{"compound": "AgBi₃Ge₆O₁₈", "space_group": "P1, #1", "method": "r2SCAN", "bulk modulus K [GPa]": 43}